Ta4CrSi3 (space group I4/mcm), double counting: fixed, bands: r2scan, kelvin: 600 by r2SCAN+DMFT at 600 K with a fixed double counting, paramagnetic => paramagnetic DMFT band gap 0.0 eV, effective mass enhancement from dynamical mean-field theory 1.41, coefficient of the T-linear electronic heat capacity per formula unit in DMFT 16.3 mJ/(mol K²), DMFT local moment m_loc on long timescales 0.72 Bohr magnetons, DMFT instantaneous local magnetic moment 2.08 Bohr magnetons
Pb6CdSnS8 (space group P2/m), neutral S vacancy (next to 1 Cd and 5 Pb), 32-atom cell by HSE06 => calculated largest E_g near the Fermi energy 0.403 eV, calculated electronic gap between occupied and empty levels 0.403 eV
CsSiBO4 (space group Pna21) by r2SCAN => r2SCAN gap without SOC 6.13 eV
POCl₂F (space group #14) by r2SCAN+rVV10 => energy above the hull (EAH) 11 meV per atom, cohesive energy per atom 3.71 eV per atom, theoretical density 2.20 g/cc
Rb2CeCu3Te5 (space group C2/m) by r2SCAN+rVV10 => net spin moment 0.07 μB/atom
Y₃Hg₂Ga (space group #123) by PET-OMat-S (machine-learned potential) => mean atomic volume 24.9 A^3/atom
Ga₂S₂Se (space group #109) by PET-OMat-S (machine-learned potential) => mean atomic volume 25.9 A^3/atom
MoCrAs2 (space group Imm2) by r2SCAN => As 4p orbital occupancy per atom 3.5, centre of gravity of the occupied As 4p states with respect to the Fermi energy -4.18 eV